Simulation summary

Calculations on Sr6YSc(BO3)6 [#148] with r²SCAN yield a phonon entropy at 50 K of 42 J/(mol K), a phonon entropy at 100 K of 166 J/(mol K), a phonon entropy at 200 K of 410 J/(mol K), a phonon entropy at 298 K of 608 J/(mol K), a phonon entropy at 600 K of 1043 J/(mol K) and a phonon entropy at 1000 K of 1414 J/(mol K).
Calculations on Ba5O(PO4)3 [#176] with r²SCAN yield a phonon entropy at 50 K of 65 J/(mol K), a phonon entropy at 100 K of 183 J/(mol K), a phonon entropy at 200 K of 372 J/(mol K), a phonon entropy at 298 K of 512 J/(mol K), a phonon entropy at 600 K of 813 J/(mol K) and a phonon entropy at 1000 K of 1063 J/(mol K).
Calculations on YVO3 [#185] with r²SCAN+U yield a phonon entropy at 50 K of 3.5 J/(mol K), a phonon entropy at 100 K of 18.0 J/(mol K), a phonon entropy at 200 K of 57.0 J/(mol K), a phonon entropy at 298 K of 92.5 J/(mol K), a phonon entropy at 600 K of 168.5 J/(mol K) and a phonon entropy at 1000 K of 230.0 J/(mol K).
Calculations on Heusler YAu2In [#225] with r²SCAN yield a phonon entropy at 50 K of 48.4 J/(mol K), a phonon entropy at 100 K of 100.0 J/(mol K), a phonon entropy at 200 K of 163.6 J/(mol K), a phonon entropy at 298 K of 202.4 J/(mol K), a phonon entropy at 600 K of 271.2 J/(mol K) and a phonon entropy at 1000 K of 322.0 J/(mol K).
Calculations on Y3CuGeS7 [#173] with r²SCAN yield a phonon entropy at 50 K of 31 J/(mol K), a phonon entropy at 100 K of 107 J/(mol K), a phonon entropy at 200 K of 248 J/(mol K), a phonon entropy at 298 K of 352 J/(mol K), a phonon entropy at 600 K of 550 J/(mol K) and a phonon entropy at 1000 K of 700 J/(mol K).
With r²SCAN, we obtain for Ba2Mg2B2TeO10 [#64] a phonon entropy at 50 K of 22 J/(mol K), a phonon entropy at 100 K of 78 J/(mol K), a phonon entropy at 200 K of 201 J/(mol K), a phonon entropy at 298 K of 306 J/(mol K), a phonon entropy at 600 K of 544 J/(mol K) and a phonon entropy at 1000 K of 743 J/(mol K).
Calculations on Zr4N3 [#12] with r²SCAN yield a phonon entropy at 50 K of 5.6 J/(mol K), a phonon entropy at 100 K of 31.5 J/(mol K), a phonon entropy at 200 K of 91.7 J/(mol K), a phonon entropy at 298 K of 143.5 J/(mol K), a phonon entropy at 600 K of 252.0 J/(mol K) and a phonon entropy at 1000 K of 338.1 J/(mol K).
Calculations on Cu2AlBS4 [#82] with r²SCAN yield a phonon entropy at 50 K of 15.2 J/(mol K), a phonon entropy at 100 K of 52.8 J/(mol K), a phonon entropy at 200 K of 127.2 J/(mol K), a phonon entropy at 298 K of 188.0 J/(mol K), a phonon entropy at 600 K of 312.8 J/(mol K) and a phonon entropy at 1000 K of 411.2 J/(mol K).
With r²SCAN+rVV10, we obtain for MgCdTeSe [R3m] a phonon entropy at 50 K of 29.6 J/(mol K), a phonon entropy at 100 K of 67.6 J/(mol K), a phonon entropy at 200 K of 124.0 J/(mol K), a phonon entropy at 298 K of 161.2 J/(mol K), a phonon entropy at 600 K of 229.2 J/(mol K) and a phonon entropy at 1000 K of 279.6 J/(mol K).
Calculations on SrAl2O(BO3)2 [R-3c] with r²SCAN yield a phonon entropy at 50 K of 18 J/(mol K), a phonon entropy at 100 K of 56 J/(mol K), a phonon entropy at 200 K of 132 J/(mol K), a phonon entropy at 298 K of 198 J/(mol K), a phonon entropy at 600 K of 352 J/(mol K) and a phonon entropy at 1000 K of 487 J/(mol K).
With r²SCAN, we obtain for HgCdO2 [C2/m] a phonon entropy at 50 K of 20.4 J/(mol K), a phonon entropy at 100 K of 48.0 J/(mol K), a phonon entropy at 200 K of 91.6 J/(mol K), a phonon entropy at 298 K of 123.6 J/(mol K), a phonon entropy at 600 K of 187.2 J/(mol K) and a phonon entropy at 1000 K of 236.8 J/(mol K).
Calculations on Ca5MnS6 [#12] with r²SCAN yield a phonon entropy at 50 K of 22 J/(mol K), a phonon entropy at 100 K of 96 J/(mol K), a phonon entropy at 200 K of 244 J/(mol K), a phonon entropy at 298 K of 349 J/(mol K), a phonon entropy at 600 K of 550 J/(mol K) and a phonon entropy at 1000 K of 701 J/(mol K).
Calculations on CaAl2Te4 [#125] with r²SCAN+rVV10 yield a phonon entropy at 50 K of 46.2 J/(mol K), a phonon entropy at 100 K of 114.1 J/(mol K), a phonon entropy at 200 K of 210.0 J/(mol K), a phonon entropy at 298 K of 273.7 J/(mol K), a phonon entropy at 600 K of 391.3 J/(mol K) and a phonon entropy at 1000 K of 479.5 J/(mol K).
With r²SCAN, we obtain for LaNiSn [#62] a phonon entropy at 50 K of 18.0 J/(mol K), a phonon entropy at 100 K of 50.7 J/(mol K), a phonon entropy at 200 K of 96.3 J/(mol K), a phonon entropy at 298 K of 125.1 J/(mol K), a phonon entropy at 600 K of 176.4 J/(mol K) and a phonon entropy at 1000 K of 214.5 J/(mol K).
With r²SCAN, we obtain for CsWF7 [#205] a phonon entropy at 50 K of 60.3 J/(mol K), a phonon entropy at 100 K of 118.8 J/(mol K), a phonon entropy at 200 K of 205.2 J/(mol K), a phonon entropy at 298 K of 271.8 J/(mol K), a phonon entropy at 600 K of 410.4 J/(mol K) and a phonon entropy at 1000 K of 521.1 J/(mol K).
With r²SCAN, we obtain for Ag2PdIrF8 [#2] a phonon entropy at 50 K of 62 J/(mol K), a phonon entropy at 100 K of 144 J/(mol K), a phonon entropy at 200 K of 276 J/(mol K), a phonon entropy at 298 K of 372 J/(mol K), a phonon entropy at 600 K of 564 J/(mol K) and a phonon entropy at 1000 K of 713 J/(mol K).
Calculations on Zn2PtO4 [#95] with r²SCAN yield a phonon entropy at 50 K of 8.4 J/(mol K), a phonon entropy at 100 K of 33.6 J/(mol K), a phonon entropy at 200 K of 88.2 J/(mol K), a phonon entropy at 298 K of 136.5 J/(mol K), a phonon entropy at 600 K of 241.5 J/(mol K) and a phonon entropy at 1000 K of 326.2 J/(mol K).
Calculations on C15 SrIr2 with r²SCAN yield a phonon entropy at 50 K of 20.1 J/(mol K), a phonon entropy at 100 K of 53.7 J/(mol K), a phonon entropy at 200 K of 99.3 J/(mol K), a phonon entropy at 298 K of 128.1 J/(mol K), a phonon entropy at 600 K of 179.7 J/(mol K) and a phonon entropy at 1000 K of 217.8 J/(mol K).
With r²SCAN, we obtain for Cu2ZnTiS4 [#121] a phonon entropy at 50 K of 29.6 J/(mol K), a phonon entropy at 100 K of 84.0 J/(mol K), a phonon entropy at 200 K of 176.8 J/(mol K), a phonon entropy at 298 K of 244.8 J/(mol K), a phonon entropy at 600 K of 376.8 J/(mol K) and a phonon entropy at 1000 K of 476.8 J/(mol K).
Calculations on RhSF [#156] with r²SCAN+rVV10 yield a phonon entropy at 50 K of 4.8 J/(mol K), a phonon entropy at 100 K of 17.1 J/(mol K), a phonon entropy at 200 K of 45.6 J/(mol K), a phonon entropy at 298 K of 69.3 J/(mol K), a phonon entropy at 600 K of 117.3 J/(mol K) and a phonon entropy at 1000 K of 154.5 J/(mol K).
With r²SCAN+rVV10, we obtain for CrMoSe2S2 [#187] a phonon entropy at 50 K of 10.8 J/(mol K), a phonon entropy at 100 K of 40.8 J/(mol K), a phonon entropy at 200 K of 104.4 J/(mol K), a phonon entropy at 298 K of 154.2 J/(mol K), a phonon entropy at 600 K of 251.4 J/(mol K) and a phonon entropy at 1000 K of 326.4 J/(mol K).
Calculations on C10H12O14Y2 [#2] with r²SCAN+rVV10 yield a phonon entropy at 50 K of 46 J/(mol K), a phonon entropy at 100 K of 141 J/(mol K), a phonon entropy at 200 K of 327 J/(mol K), a phonon entropy at 298 K of 483 J/(mol K), a phonon entropy at 600 K of 866 J/(mol K) and a phonon entropy at 1000 K of 1231 J/(mol K).
With r²SCAN, we obtain for beta-Sb2O3 a phonon entropy at 50 K of 18.5 J/(mol K), a phonon entropy at 100 K of 45.5 J/(mol K), a phonon entropy at 200 K of 92.0 J/(mol K), a phonon entropy at 298 K of 129.0 J/(mol K), a phonon entropy at 600 K of 205.5 J/(mol K) and a phonon entropy at 1000 K of 266.5 J/(mol K). When Sb2O3 (Pccn) is measured, the standard entropy is 246 J/(mol K) for Sb4O6 (orthorhombic, single crystal, 298 K).
With r²SCAN, we obtain for Ti8AlC4 [#87] a phonon entropy at 50 K of 6 J/(mol K), a phonon entropy at 100 K of 43 J/(mol K), a phonon entropy at 200 K of 144 J/(mol K), a phonon entropy at 298 K of 234 J/(mol K), a phonon entropy at 600 K of 429 J/(mol K) and a phonon entropy at 1000 K of 586 J/(mol K).
With r²SCAN+rVV10, we obtain for Ba2MnHfSe5 [Cmc21] a phonon entropy at 50 K of 58.5 J/(mol K), a phonon entropy at 100 K of 153.0 J/(mol K), a phonon entropy at 200 K of 286.2 J/(mol K), a phonon entropy at 298 K of 370.8 J/(mol K), a phonon entropy at 600 K of 524.7 J/(mol K) and a phonon entropy at 1000 K of 639.0 J/(mol K).
Calculations on In3Se4 [#166] with r²SCAN+rVV10 yield a phonon entropy at 50 K of 49.0 J/(mol K), a phonon entropy at 100 K of 123.9 J/(mol K), a phonon entropy at 200 K of 228.9 J/(mol K), a phonon entropy at 298 K of 294.7 J/(mol K), a phonon entropy at 600 K of 415.1 J/(mol K) and a phonon entropy at 1000 K of 504.0 J/(mol K).
Calculations on Sr2MnSn2O8 [#12] with r²SCAN+U yield a phonon entropy at 50 K of 17 J/(mol K), a phonon entropy at 100 K of 62 J/(mol K), a phonon entropy at 200 K of 164 J/(mol K), a phonon entropy at 298 K of 254 J/(mol K), a phonon entropy at 600 K of 450 J/(mol K) and a phonon entropy at 1000 K of 608 J/(mol K).
Calculations on ZnCrP2O7 [#2] with r²SCAN+U yield a phonon entropy at 50 K of 12 J/(mol K), a phonon entropy at 100 K of 47 J/(mol K), a phonon entropy at 200 K of 122 J/(mol K), a phonon entropy at 298 K of 186 J/(mol K), a phonon entropy at 600 K of 333 J/(mol K) and a phonon entropy at 1000 K of 461 J/(mol K).
With r²SCAN, we obtain for Cu3NbSeS3 [R3m] a phonon entropy at 50 K of 28.8 J/(mol K), a phonon entropy at 100 K of 85.6 J/(mol K), a phonon entropy at 200 K of 183.2 J/(mol K), a phonon entropy at 298 K of 252.0 J/(mol K), a phonon entropy at 600 K of 384.8 J/(mol K) and a phonon entropy at 1000 K of 484.8 J/(mol K).
With r²SCAN, we obtain for Ca2PtAlO6 [#14] a phonon entropy at 50 K of 7 J/(mol K), a phonon entropy at 100 K of 34 J/(mol K), a phonon entropy at 200 K of 109 J/(mol K), a phonon entropy at 298 K of 177 J/(mol K), a phonon entropy at 600 K of 327 J/(mol K) and a phonon entropy at 1000 K of 448 J/(mol K).
With r²SCAN+U, we obtain for V2O4F [#9] a phonon entropy at 50 K of 11.2 J/(mol K), a phonon entropy at 100 K of 37.1 J/(mol K), a phonon entropy at 200 K of 92.4 J/(mol K), a phonon entropy at 298 K of 138.6 J/(mol K), a phonon entropy at 600 K of 240.1 J/(mol K) and a phonon entropy at 1000 K of 323.4 J/(mol K).
Calculations on MgIn2SnO6 [R3] with r²SCAN yield a phonon entropy at 50 K of 10 J/(mol K), a phonon entropy at 100 K of 41 J/(mol K), a phonon entropy at 200 K of 117 J/(mol K), a phonon entropy at 298 K of 186 J/(mol K), a phonon entropy at 600 K of 336 J/(mol K) and a phonon entropy at 1000 K of 458 J/(mol K).